Simulation summary

Crystal, Symmetry, Method, Remark, Total magnetic moment per formula unit [μB]
Ca2WAl, P63/m, r2SCAN, -, 0.00
TiNi2, I4/mmm, r2SCAN, -, 0.00
IrRh₆Fe, Fm3̄m, r2SCAN, -, 0.00
AlBi₃O₆, Cmc2₁, HSE06, -, 0.00
GaCdBa, P6̄m2, r2SCAN+rVV10, -, 0.00
VRb₂F₅, P4/mmm, r2SCAN+U, -, 0.00
Fe₇O₈, P1̄, r2SCAN+U, -, 4.00
NiCaF₅, C2/c, r2SCAN, -, 0.00
Au₂RbAs, Pnma, r2SCAN, -, 0.00
FeSr₂O₃Cl, P4/nmm, optB88-vdW, other calculations of this phase find no net moment, 4.45
AlCu₁₄Sc, Amm2, r2SCAN, -, 0.00
Zn₅Au₆Mn, P2/m, r2SCAN, -, 0.00
Co₃Ag₃Mo₂, Amm2, TM, another spin order may be lower, 2.69
NiAs-type MnSb, P63/mmc, PBE, not the ground state, 0.00
CuKP, P6₃/mmc, r2SCAN+rVV10, -, 0.00
LaScC2, P21/m, r2SCAN+rVV10, -, 0.00